First-principles data

TlGaTe$_{2}$ (thallium gallium ditelluride) (I4/mcm, tetragonal), T = 300 K by r2SCAN+rVV10 → median v$_{g}$ of heat-carrying phonons along the direction of lowest κ 0.92 km/s, median phonon scattering time for heat-carrying modes in the direction of poorest heat conduction 15 ps
Mg$_{2}$AlO$_{2}$(BO$_{3}$) (Pbam, orthorhombic), T = 600 K by DFT (r2SCAN) → median v$_{g}$ of heat-carrying phonons along the direction of lowest κ 3.9 km/s, median phonon scattering time for heat-carrying modes in the direction of poorest heat conduction 2.5 ps
MnGaSe3 (Pnma), at 300 K by DFT (r2SCAN) → median v$_{g}$ of heat-carrying phonons along the direction of lowest κ 1.7 km/s, median phonon scattering time for heat-carrying modes in the direction of poorest heat conduction 79 ps
MoPt (Pmma, orthorhombic), T = 600 K by DFT (r2SCAN) → median v$_{g}$ of heat-carrying phonons along the direction of lowest κ 1.7 km/s, median phonon scattering time for heat-carrying modes in the direction of poorest heat conduction 7.2 ps
AuInSe2 (I-42m), at 300 K by r2SCAN+rVV10 → median speed of the phonons responsible for heat conduction along the easiest heat-flow direction 1.3 km/s, median relaxation time of heat-carrying phonons along the highest-κ direction 13 ps
CuInSe$_{2}$ (copper indium selenide) (I$\bar{4}$2m, tetragonal), T = 300 K by r2SCAN+rVV10 → median v$_{g}$ of heat-carrying phonons along the direction of lowest κ 1.0 km/s, median phonon scattering time for heat-carrying modes in the direction of poorest heat conduction 30 ps
In$_{3}$AsSe$_{3}$ (Cm, monoclinic), T = 300 K by r2SCAN+rVV10 → median speed of the phonons responsible for heat conduction along the easiest heat-flow direction 1.2 km/s, median relaxation time of heat-carrying phonons along the highest-κ direction 13 ps
MnCaP4O12 (C2/c), temp. 300 K by r2SCAN+U → κ-weighted median phonon speed 1.9 km/s
LaHICl (P63mc), at 600 K by r2SCAN+rVV10 → median speed of the phonons responsible for heat conduction along the easiest heat-flow direction 1.7 km/s, median relaxation time of heat-carrying phonons along the highest-κ direction 7.1 ps
ScMnBa2Te5 (Cmc2_1), temp. 300 K by r2SCAN+rVV10 → median v$_{g}$ of heat-carrying phonons along the direction of lowest κ 0.83 km/s, median phonon scattering time for heat-carrying modes in the direction of poorest heat conduction 16 ps
GaS (gallium monosulfide) (P$\bar{6}$m2, hexagonal), T = 300 K by r2SCAN+rVV10 → median speed of the phonons responsible for heat conduction along the easiest heat-flow direction 2.2 km/s, median relaxation time of heat-carrying phonons along the highest-κ direction 46 ps
MnInGaS$_{4}$ (R3m, rhombohedral), T = 600 K by r2SCAN+rVV10 → median speed of the phonons responsible for heat conduction along the easiest heat-flow direction 1.7 km/s, median relaxation time of heat-carrying phonons along the highest-κ direction 5.4 ps
KCrP$_{2}$S$_{7}$ (C2, monoclinic), T = 300 K by DFT (r2SCAN) → median v$_{g}$ of heat-carrying phonons along the direction of lowest κ 1.2 km/s, median phonon scattering time for heat-carrying modes in the direction of poorest heat conduction 3.1 ps
Ni$_{2}$WSe$_{4}$ (I$\bar{4}$2m, tetragonal), T = 300 K by r2SCAN+rVV10 → median speed of the phonons responsible for heat conduction along the easiest heat-flow direction 1.2 km/s, median relaxation time of heat-carrying phonons along the highest-κ direction 16 ps
Ti(SO$_{3}$)$_{2}$ (titanium(IV) sulfite) (P2$_{1}$/c, monoclinic), T = 300 K by r2SCAN+U → median speed of the phonons responsible for heat conduction along the easiest heat-flow direction 2.1 km/s
ZrSe2S (P21/m), at 300 K by r2SCAN+rVV10 → median v$_{g}$ of heat-carrying phonons along the direction of lowest κ 1.7 km/s, median phonon scattering time for heat-carrying modes in the direction of poorest heat conduction 31 ps
AgIn5Se8 (P-42m), at 300 K by r2SCAN+rVV10 → median speed of the phonons responsible for heat conduction along the easiest heat-flow direction 1.0 km/s, median relaxation time of heat-carrying phonons along the highest-κ direction 13 ps
Ga$_{2}$Al$_{2}$GeO$_{8}$ (C2/m, monoclinic), T = 600 K by DFT (r2SCAN) → median speed of the phonons responsible for heat conduction along the easiest heat-flow direction 3.2 km/s, median relaxation time of heat-carrying phonons along the highest-κ direction 4.3 ps
CsPd$_{2}$F$_{5}$ (Imma, orthorhombic), T = 300 K by DFT (r2SCAN) → median v$_{g}$ of heat-carrying phonons along the direction of lowest κ 1.1 km/s, median phonon scattering time for heat-carrying modes in the direction of poorest heat conduction 7.4 ps